{"formula": "amorphous Ti65Al35 oxide", "xc": "r2SCAN+rVV10", "remark": "a learned potential made the glass; this method failed its lab check; its conductivities tend to be low", "Allen-Feldman thermal conductivity at 300 K [W/(m K)]": 1.26, "thermal diffusivity at 300 K [mm²/s]": 0.488}
{"formula": "Ga1 H3 Rb1", "sg": "Imm2, no. 44", "xc": "r2SCAN meta-GGA", "formation energy [eV per atom]": -0.25}
{"formula": "Al1 Pb3 Zr5(101̄1) surface", "sg": "P6₃/mcm, no. 193", "case": "half a plane of Zr₂Al termination above Pb", "xc": "r2SCAN meta-GGA", "tensile surface stress averaged over directions [N/m]": 1.8}
{"formula": "FeAsS", "sg": "P21/c", "case": "As vacancy", "xc": "r2SCAN with HSE06 band edges", "remark": "further charges may be stable", "emission width at 300 K (hole capture at charge -1) [eV]": 0.26}